When Pb2ZrTiO6 in P4mm is calculated with DFT-PBEsol, the unit cell volume (10 atoms) is 135.4 Å³ and the volume per atom is 13.54 Å³.
When orthorhombic Cd2HgSeTe2 in Imm2, orthorhombic is calculated with DFT-PBE, the unit cell volume is 411.4 Å³ and the number of atoms in the cell is 12.
We ran DFT-PBEsol on cubic perovskite LiTaO3 and found that its unit cell volume (5 atoms) is 60.76 Å³ and its volume per atom is 12.15 Å³.
We ran PET-MAD-S 1.6 (machine-learned potential) on orthorhombic Pt2GeSi in Pmc2_1, orthorhombic and found that its unit cell volume is 126.4 Å³ and its number of formula units Z is 2.
When orthorhombic CaWON2 in Pna2_1, orthorhombic is calculated with rev-vdW-DF2, the unit cell volume (Z = 4) is 242.0 Å³.
We ran r2SCAN+U on tetragonal GeVO4 in I4_1md, tetragonal and found that its unit cell volume is 229.4 Å³, its number of formula units Z is 4 and its volume per atom is 9.560 Å³.
When tetragonal Nb3MnFe2 in P4/mmm, tetragonal is calculated with DFT-PBEsol, the unit cell volume is 83.59 Å³ and the number of atoms in the cell is 6.
We ran DFT-PBEsol on monoclinic Fe4Co4SiGe3 in Pm, monoclinic and found that its unit cell volume (12 atoms) is 134.6 Å³.
We ran SCAN+rVV10 on rhombohedral LaH2Br in R-3m, rhombohedral and found that its unit cell volume (hexagonal axes, Z = 6) is 445.6 Å³.
When orthorhombic V3TiC4 in Cmmm, orthorhombic is calculated with DFT-r2SCAN, the unit cell volume is 146.8 Å³, the number of atoms in the cell is 16 and the volume per atom is 9.176 Å³.
We ran DFT-PBEsol on monoclinic Ga2Al3PSb4 in C2, monoclinic (remark: doubtful: it relaxed to a cell whose proportions differ from the given one's by over 8%) and found that its unit cell volume is 542.3 Å³, its number of formula units Z is 2 and its volume per atom is 27.11 Å³.
We ran DFT-r2SCAN on orthorhombic Pb2SeS3 in Pma2, orthorhombic and found that its unit cell volume (12 atoms) is 296.3 Å³.